Formula, Symmetry, Method, Optical dielectric constant calculated with r2SCAN
Au3KS2, "P-3m1, No. 164", r²SCAN, 5.72